Computed values

Crystal	Symmetry	Functional	Volume of the unit cell (20 atoms) [Å³]
SnSi₅Ge₄	#44	GFN1-xTB (tight binding)	475.7